## TiFeCoAl [F-43m], at 600 K
r2SCAN results
lattice thermal conductivity: 34 W/(m K)
isotopically pure lattice thermal conductivity: 37 W/(m K)
lattice thermal conductivity in 100 nm grains: 24 W/(m K)
lattice thermal diffusivity: 10 mm²/s
isochoric heat capacity: 3.33 MJ/(m³ K)
heat capacity weighted anharmonic linewidth percent of frequency: 0.37

## La$_6$CSe$_5$ [C2/m]
r2SCAN+rVV10 results
field gradient Vzz (C): 0.12 ×10²¹ V/m²
field gradient's asymmetry (C): 0.27

## SbP$_5$O$_{14}$ [Pnma], S replacing O (S$_{\mathrm{O}}$), defect on 8d at 0.01, 0.63, 0.16, under the growth conditions where it forms most easily
r2SCAN with HSE06 band edges results
remark: further charges may be stable
formation energy with Fermi level at valence band top (charge +2): -1.64 eV
formation energy with Fermi level at valence band top (charge +1): -1.24 eV
formation energy with Fermi level at valence band top (charge 0): 0.61 eV

## Ag-Ga-Sn compound Ag$_5$Ga$_4$Sn [C2/m]
r2SCAN results
field gradient Vzz (Sn): -10.4 ×10²¹ V/m²
field gradient's asymmetry (Sn): 0.64

## Zn$_x$Cd$_{1-x}$Se (x = 0.5)/Zn$_{0.25}$Cd$_{0.3125}$Mg$_{0.4375}$Se heterojunction, pseudomorphic on InP(001)
HSE06 with spin–orbit coupling results
electron barrier from the first layer into the second: 0.343 eV
hole barrier from the first layer into the second: 0.312 eV
calculated first layer's gap: 1.75 eV
calculated second layer's gap: 2.41 eV

## Y4N2S3 [Pnnm], interstitial S, in the growth that favours it most
r2SCAN with HSE06 band edges results
remark: further charges may be stable
formation energy with Fermi level at valence band top (charge 0): 3.02 eV
formation energy with Fermi level at valence band top (charge -1): 4.62 eV
formation energy with Fermi level at valence band top (charge -2): 5.82 eV

## TaNbGeSi$_3$ [P4mm]
PBEsol results
bulk modulus: 180 GPa

## GdZrSb (gadolinium zirconium antimonide) [I4/mmm]
r2SCAN+rVV10 results
electrons per atom (filled shells, Sb 5s): 1.4
band centre from the Fermi level (filled shells, Sb 5s): -10.01 eV
electrons per atom (filled shells, Sb 5p): 3.7
band centre from the Fermi level (filled shells, Sb 5p): -3.31 eV